First-principles data

HfZr [No. 221] was studied in DFT (PBEsol), where its unit cell volume equals 42.99 Å³ and its number of formula units Z equals 1.
Within DFT (PBEsol), AlAs2Ga5P4 [No. 25] is found to have a unit cell volume of 251.8 Å³, a number of formula units Z of 1 and a volume per atom of 20.98 Å³.
Within DFT (r2SCAN), face-centered cubic Pm is found to have a unit cell volume (4 atoms) of 138.1 Å³ and a volume per atom of 34.54 Å³.
Within DFT (PBEsol), AgCu2InNi2 [No. 156] is found to have a unit cell volume (Z = 1) of 79.64 Å³ and a volume per atom of 13.27 Å³.
Within DFT (PBE), AsCd2PPt10 [No. 139] is found to have a unit cell volume (28 atoms) of 460.4 Å³.
Within DFT (PBEsol), InNi2Sc2 [No. 127] is found to have a unit cell volume of 165.0 Å³ and a number of formula units Z of 2.
Au2Co2O5 [No. 164] was studied in r2SCAN+U, where its unit cell volume equals 892.8 Å³, its number of formula units Z equals 8 and its volume per atom equals 12.40 Å³.
Within DFT (r2SCAN), CsCl-type YZn is found to have a unit cell volume (Z = 1) of 45.37 Å³.
Within DFT (r2SCAN), Ba3Be2ZnSi3 [P-62m] is found to have a unit cell volume (Z = 1) of 225.4 Å³.
Ba2UZrO6 [Fm-3m] was studied in DFT (r2SCAN), where its unit cell volume equals 649.2 Å³ and its number of formula units Z equals 4.
Pd3InSn [C2/m] was studied in DFT (PBEsol), where its unit cell volume (20 atoms) equals 336.7 Å³.
Within DFT (r2SCAN), In2Rh [No. 225] is found to have a unit cell volume (Z = 4) of 252.5 Å³.
kotulskite (PdTe) [P63/mmc] was studied in PET-OMAD-S (machine-learned potential), where its unit cell volume equals 84.56 Å³ and its number of atoms in the cell equals 4.
Within hybrid DFT (HSE06), Au2Mg2Si2Sr [No. 166] is found to have a unit cell volume (hexagonal axes) of 434.0 Å³ and a number of atoms in the cell of 21.
Cd2CsNaSb2 [No. 164] was studied in DFT (r2SCAN), where its unit cell volume (6 atoms) equals 197.2 Å³.
tin monotelluride (SnTe) [No. 160] was studied in DFT (LDA), where its unit cell volume (hexagonal axes) equals 184.6 Å³ and its number of atoms in the cell equals 6.